DFT results

r2SCAN gives EuCaO₂ (space group R-3m) a bulk modulus of 109 GPa.
PBEsol predicts that zinc blende SiGe (space group F-43m) (under biaxial strain of -1% in the (001) plane) has a bulk modulus of 86 GPa.